Formula & Symmetry & Method & Result \\
\hline
PbSnSe₂ & P4/mmm, no. 123 & r2SCAN & volume of the conventional unit cell 113.7 Å³; number of formula units Z 1; volume per atom 28.42 Å³ \\
thulium oxide selenide & P3̄m1, no. 164 & r2SCAN & volume of the conventional unit cell (5 atoms) 81.90 Å³; volume per atom 16.38 Å³ \\
ZrAg₂ & I4/mmm, no. 139 & PET-OMAD-S (machine-learned potential) & volume of the conventional unit cell 109.6 Å³; number of atoms in the cell 6; volume per atom 18.26 Å³ \\
InB₃P₃As & Cm, no. 8 & PBEsol & volume of the conventional unit cell (16 atoms) 242.6 Å³ \\
MgY2Ag & P4/mmm & vdW-DF3-opt1 & volume of the conventional unit cell 97.91 Å³; number of atoms in the cell 4 \\
Ta2Ir & I4/mmm & r2SCAN & volume of the conventional unit cell (Z = 2) 101.1 Å³ \\
EuAg₃Au₂ & Cmmm, no. 65 & PBEsol & volume of the conventional unit cell 242.9 Å³; number of formula units Z 2 \\
BaAl₂SnO₆ & R32, no. 155 & rigid-ion Morse (force field) & volume of the conventional unit cell (hexagonal axes, 30 atoms) 331.8 Å³ \\
Rb₄Nb₉O₁₆ & Cm, no. 8 & r2SCAN & volume of the conventional unit cell 819.5 Å³; number of atoms in the cell 58 \\
WCr₂N₃ & P6̄m2, no. 187 & PBEsol & volume of the conventional unit cell 52.21 Å³; number of atoms in the cell 6 \\
Y3Cu4In7 & C2/m & r2SCAN & volume of the conventional unit cell 588.8 Å³; number of formula units Z 2 \\
boron monophosphide & P6₃mc, no. 186 & HSE06 & volume of the conventional unit cell (Z = 10) 231.4 Å³ \\